DFT results

Formula & Space group & Case & Method & Remark & Result & experimental value \\
\hline
Sc2AuSi2 (scandium gold silicide) & P4/mbm & - & r2SCAN & - & calculated band gap 0.00 eV & - \\
MnAlSi & I4mm & (101) surface, ending in half a plane of Si over Mn, from the bulk band edges & r2SCAN & - & surface ionization energy 4.80 eV & - \\
MgV2S6 (magnesium vanadium sulfide) & C2/m & - & PBEsol & - & lowest optical phonon at the zone centre (negative if imaginary) 77.55 cm⁻¹ & - \\
ScZr6Co2 & Immm & - & r2SCAN & - & reflectance (450 nm) 55 %; reflectance (550 nm) 57 %; reflectance (633 nm) 57 %; reflectance (650 nm) 58 % & - \\
trimagnesium diarsenate & Cmce & - & r2SCAN & - & nearest neighbours (As–O) 1.68 Å; nearest neighbours (Mg–O) 2.00 Å & - \\
V2Pd3 & I4/mmm & (101) surface, ending in Pd over Pd and V & r2SCAN & - & work function 4.26 eV & - \\
LiCu3TiS4 & P-43m & - & r2SCAN & - & volume 18.2 Å³/atom & - \\
2H β-gallium monoselenide & - & conduction electrons & HSE06 + spin-orbit coupling & - & Seebeck coefficient at 300 K (doping 1e+18 per cm³) -507 μV/K; Seebeck coefficient at 300 K (doping 1e+19 per cm³) -331 μV/K; Seebeck coefficient at 300 K (doping 1e+20 per cm³) -177 μV/K; Seebeck coefficient at 300 K (doping 1e+21 per cm³) -46 μV/K & - \\
Ca-Ga-Al compound Ca4Ga2Al & R-3m & - & r2SCAN & - & states at the Fermi level per eV per atom of its element (Ca 3d) 0.23; states at the Fermi level per eV per atom of its element (Ga 4s) 0.010; states at the Fermi level per eV per atom of its element (Ga 4p) 0.56; states at the Fermi level per eV per atom of its element (Al 3p) 0.16 & - \\
MnBiO4 (manganese bismuth oxide) & I4_1/amd & spins parallel & TASK & - & net moment 0.33 μB/atom & - \\
monoclinic gallium sesquioxide & - & pair made of a C atom occupying an O lattice site and a Si atom occupying a Ga lattice site & HSE06 & C_O–Si_Ga(+5) may not be converged & binding energy (positive if they attract) (C_O(+4) + Si_Ga(+1) → C_O–Si_Ga(+5)) -0.89 eV & - \\
BaNb2V2O11 (barium niobium vanadium oxide) & R-3m & O vacancy, site 9d at 0.5 0 0.5 & HSE06 & further charges may be stable; By its imaginary polar vibration the perfect crystal would distort at 0 K, and these numbers are for the undistorted form & transition level above valence band (+2/+1) 3.58 eV; transition level below conduction band (+2/+1) 0.00 eV; transition level above valence band (+1/0) 3.58 eV; transition level below conduction band (+1/0) 0.00 eV & - \\
PdB2O4 & I-42d & - & r2SCAN & - & shear modulus 119 GPa; Young's modulus 299 GPa; Poisson ratio 0.26; density 4.91 g/cm³; hydrostatic bulk modulus 204 GPa; universal anisotropy index 0.20 & density 4.92 g/cm³ (CuB2O4 type, single crystal, calculated from lattice parameters, X-ray) \\
Sr-Mg-Sn compound SrMg2Sn2 & I4/mmm & - & r2SCAN & - & elastic constant (C11) 84.3 GPa; elastic constant (C12) 13.6 GPa; elastic constant (C13) 25.5 GPa; elastic constant (C33) 84.9 GPa; elastic constant (C44) 21.2 GPa; elastic constant (C66) 16.7 GPa & - \\
Al4P3Sb & Amm2 & - & PBEsol & - & lowest optical phonon at the zone centre (negative if imaginary) 55.16 cm⁻¹ & - \\
stannic sulfide & R-3m & p-type carriers & r2SCAN + spin-orbit coupling & - & Seebeck coefficient at 600 K (doping 1e+18 per cm³) 825 μV/K; Seebeck coefficient at 600 K (doping 1e+19 per cm³) 627 μV/K; Seebeck coefficient at 600 K (doping 1e+20 per cm³) 429 μV/K; Seebeck coefficient at 600 K (doping 1e+21 per cm³) 232 μV/K & - \\
C3H6AuIN2S & P21/c & - & r2SCAN+rVV10 & - & bulk over shear modulus 2.22; longitudinal sound speed 2.44 km/s; transverse sound speed 1.30 km/s; mean sound speed 1.45 km/s; Debye temperature 184 K; minimum lattice thermal conductivity 0.51 W/(m K) & - \\
La4OS4Cl2 & Cmc2_1 & - & r2SCAN & - & field gradient Vzz (O) 1.23 ×10²¹ V/m²; field gradient's asymmetry (O) 0.20; quadrupole coupling size (O) 0.764 MHz; highest NQR line (O) 0.227 MHz; field gradient Vzz (Cl) -2.04 ×10²¹ V/m²; field gradient's asymmetry (Cl) 0.25 & - \\
Ta2NbO6 & P42/mnm & - & r2SCAN & - & mean electron mass 1.40 m_e & - \\
LaCo2BC & I4mm & - & mTASK & - & density of states within about 0.4 eV of the Fermi level 0.326 states/eV per atom & - \\
K3AcNp2S6 (potassium actinium neptunium sulfide) & C2/m & - & r2SCAN+rVV10 & - & hole mass (along a) 1.2 m_e; hole mass (along b) 1.3 m_e; hole mass (normal to the ab plane) 13 m_e & - \\
Ba-Au-Ga compound BaAu3Ga2 & Cmcm & - & r2SCAN & - & plasma frequency 3.61 eV; rms Fermi velocity 4.82 ×10⁵ m/s; resistivity times mean free path 20.8 ×10⁻¹⁶ Ω m²; lowest plasma frequency 2.84 eV; highest plasma frequency 4.14 eV; resistivity times mean free path along best axis 16.1 ×10⁻¹⁶ Ω m² & - \\
RbMnTc2O8 (rubidium manganese technetium oxide) & P-3 & - & r2SCAN & - & states at the Fermi level 0.46 per eV per atom & - \\
Ta-Nb-Zn compound Ta2NbZn & P2_1/m & - & r2SCAN & - & states at Fermi level with spin-orbit coupling 0.90 per eV per atom; cohesive energy with spin-orbit coupling 5.74 eV/atom & - \\